Simulation summary

ordered Ta0.5Nb0.5Mo (P2/m, No. 10) / DFT (PBEsol) / mean bond length between the Nb site and its 8 nearest neighbours 2.767 Å